{"formula": "CaYNi₂P₂", "sg": "P-3m1", "xc": "r²SCAN", "main component Vzz of the EFG tensor at Ni [×10²¹ V/m²]": 4.14, "asymmetry parameter of the electric field gradient at Ni": 0.00, "Ni quadrupolar coupling magnitude [MHz]": 16.2, "position of the highest-frequency peak in the nickel NQR spectrum [MHz]": 8.11, "main component Vzz of the EFG tensor at P [×10²¹ V/m²]": -0.11, "asymmetry parameter of the electric field gradient at P": 0.00}
{"formula": "CaRhZnGa₂", "sg": "I-4m2", "xc": "r²SCAN", "main component Vzz of the EFG tensor at Ca [×10²¹ V/m²]": -0.36, "asymmetry parameter of the electric field gradient at Ca": 0.00, "Ca quadrupolar coupling magnitude [MHz]": 0.357, "position of the highest-frequency peak in the calcium NQR spectrum [MHz]": 0.076, "main component Vzz of the EFG tensor at Rh [×10²¹ V/m²]": -5.36, "asymmetry parameter of the electric field gradient at Rh": 0.00}
{"formula": "AuPaCl₆", "sg": "P-1", "xc": "r2SCAN+rVV10", "main component Vzz of the EFG tensor at Pa [×10²¹ V/m²]": 29.9, "asymmetry parameter of the electric field gradient at Pa": 0.06}
{"formula": "Sc2V4Co3C3", "sg": "C2/c", "xc": "r²SCAN", "main component Vzz of the EFG tensor at Sc [×10²¹ V/m²]": 1.63, "asymmetry parameter of the electric field gradient at Sc": 0.66, "Sc quadrupolar coupling magnitude [MHz]": 8.67, "position of the highest-frequency peak in the scandium NQR spectrum [MHz]": 1.77}
{"formula": "Cd4SeS3", "sg": "Pmn21", "xc": "r2SCAN+rVV10", "main component Vzz of the EFG tensor at Se [×10²¹ V/m²]": 0.49, "asymmetry parameter of the electric field gradient at Se": 0.76}
{"formula": "Sr2CuNpS5", "sg": "Cmc21", "xc": "r²SCAN", "main component Vzz of the EFG tensor at Cu [×10²¹ V/m²]": -2.12, "asymmetry parameter of the electric field gradient at Cu": 0.73, "Cu quadrupolar coupling magnitude [MHz]": 11.3, "position of the highest-frequency peak in the copper NQR spectrum [MHz]": 6.11}
{"formula": "ZnAlSn₂As₄", "sg": "I-42m", "xc": "r2SCAN+rVV10", "main component Vzz of the EFG tensor at Zn [×10²¹ V/m²]": 1.74, "asymmetry parameter of the electric field gradient at Zn": 0.00, "Zn quadrupolar coupling magnitude [MHz]": 5.13, "position of the highest-frequency peak in the zinc NQR spectrum [MHz]": 1.54, "main component Vzz of the EFG tensor at Al [×10²¹ V/m²]": 0.74, "asymmetry parameter of the electric field gradient at Al": 0.00}
{"formula": "LiSrP", "sg": "P63/mmc", "xc": "r²SCAN", "main component Vzz of the EFG tensor at Li [×10²¹ V/m²]": 0.36, "asymmetry parameter of the electric field gradient at Li": 0.00, "Li quadrupolar coupling magnitude [MHz]": 0.350, "position of the highest-frequency peak in the lithium NQR spectrum [MHz]": 0.175, "main component Vzz of the EFG tensor at Sr [×10²¹ V/m²]": -1.65, "asymmetry parameter of the electric field gradient at Sr": 0.00}
{"formula": "Rb₂AgScI₆", "sg": "Fm-3m", "xc": "r2SCAN+rVV10", "main component Vzz of the EFG tensor at Rb [×10²¹ V/m²]": 0.00, "main component Vzz of the EFG tensor at Ag [×10²¹ V/m²]": 0.00, "main component Vzz of the EFG tensor at Sc [×10²¹ V/m²]": 0.00, "main component Vzz of the EFG tensor at I [×10²¹ V/m²]": 27.3, "asymmetry parameter of the electric field gradient at I": 0.00, "I quadrupolar coupling magnitude [MHz]": 454}
{"formula": "SrIrGa", "sg": "C2/m", "xc": "r²SCAN", "main component Vzz of the EFG tensor at Sr [×10²¹ V/m²]": 5.18, "asymmetry parameter of the electric field gradient at Sr": 0.82, "Sr quadrupolar coupling magnitude [MHz]": 38.2, "position of the highest-frequency peak in the strontium NQR spectrum [MHz]": 6.01, "main component Vzz of the EFG tensor at Ga [×10²¹ V/m²]": 5.97, "asymmetry parameter of the electric field gradient at Ga": 0.68}
{"formula": "BaPtGe₃", "sg": "I4mm", "xc": "r²SCAN", "main component Vzz of the EFG tensor at Ba [×10²¹ V/m²]": 2.18, "asymmetry parameter of the electric field gradient at Ba": 0.00, "Ba quadrupolar coupling magnitude [MHz]": 12.4, "position of the highest-frequency peak in the barium NQR spectrum [MHz]": 6.21}
{"formula": "NaTlOsBr₆", "sg": "P-31c", "xc": "r2SCAN+rVV10", "main component Vzz of the EFG tensor at Na [×10²¹ V/m²]": 0.35, "asymmetry parameter of the electric field gradient at Na": 0.00, "Na quadrupolar coupling magnitude [MHz]": 0.869, "position of the highest-frequency peak in the sodium NQR spectrum [MHz]": 0.435, "main component Vzz of the EFG tensor at Tl [×10²¹ V/m²]": 0.175, "asymmetry parameter of the electric field gradient at Tl": 0.00}
{"formula": "NASICON-type NaHf₂(AsO₄)₃", "xc": "r²SCAN", "main component Vzz of the EFG tensor at Na [×10²¹ V/m²]": -0.76, "asymmetry parameter of the electric field gradient at Na": 0.00, "Na quadrupolar coupling magnitude [MHz]": 1.91, "position of the highest-frequency peak in the sodium NQR spectrum [MHz]": 0.955, "main component Vzz of the EFG tensor at Hf [×10²¹ V/m²]": -2.01, "asymmetry parameter of the electric field gradient at Hf": 0.00}
{"formula": "AgMnPuO₆", "sg": "P-31c", "xc": "r2SCAN+U", "main component Vzz of the EFG tensor at O [×10²¹ V/m²]": -7.03, "asymmetry parameter of the electric field gradient at O": 0.38, "O quadrupolar coupling magnitude [MHz]": 4.35, "position of the highest-frequency peak in the oxygen NQR spectrum [MHz]": 1.27}
{"formula": "Sr₂ZrVO₆", "sg": "P2₁/c", "xc": "r2SCAN+U", "main component Vzz of the EFG tensor at Sr [×10²¹ V/m²]": -3.30, "asymmetry parameter of the electric field gradient at Sr": 0.44, "Sr quadrupolar coupling magnitude [MHz]": 24.3, "position of the highest-frequency peak in the strontium NQR spectrum [MHz]": 3.99, "main component Vzz of the EFG tensor at Zr [×10²¹ V/m²]": 6.07, "asymmetry parameter of the electric field gradient at Zr": 0.39}
{"formula": "EuGeBr₄", "sg": "C2", "xc": "r2SCAN+rVV10", "main component Vzz of the EFG tensor at Eu [×10²¹ V/m²]": 6.11, "asymmetry parameter of the electric field gradient at Eu": 0.17, "Eu quadrupolar coupling magnitude [MHz]": 133, "position of the highest-frequency peak in the europium NQR spectrum [MHz]": 39.8, "main component Vzz of the EFG tensor at Ge [×10²¹ V/m²]": 3.08, "asymmetry parameter of the electric field gradient at Ge": 0.97}